crystal; space group; case; functional; result
V₀.₂₇₈Ta₀.₇₂₂Si₂; P6₂22; random solid solution; r²SCAN; "mean first-shell distance R for Ta–Si pairs 2.68 Å; mean first-shell distance R for V–Si pairs 2.63 Å"
CdTe0.486Se0.514; F-43m; random alloy; r²SCAN+rVV10; "mean first-shell distance R for Cd–Te pairs 2.81 Å; mean first-shell distance R for Cd–Se pairs 2.66 Å"